{"formula": "Al5As3Se3", "sg": "Pmm2", "xc": "DFT (r2SCAN)", "specific heat at constant volume at 298 K [kJ/(kg K)]": 0.408}
{"formula": "AcNiGe2Si", "sg": "I4mm, #107", "xc": "phonons alone in r2SCAN, at 300 K", "electronic mean free path ℓ at T = 300 K calculated with r²SCAN [nm]": 15.0}
{"formula": "Ta3N5", "sg": "Cmcm, #63", "xc": "BLYP", "calculated min. direct gap [eV]": 1.50}
{"formula": "Ca2InSi", "sg": "P21/m, #11", "xc": "DFT (r2SCAN)", "stiffness matrix element C44 [GPa]": 38.6, "stiffness matrix element C55 [GPa]": 22.5, "stiffness matrix element C66 [GPa]": 36.7, "stiffness matrix element C15 [GPa]": -7.7, "stiffness matrix element C25 [GPa]": 0.3, "stiffness matrix element C35 [GPa]": 3.2}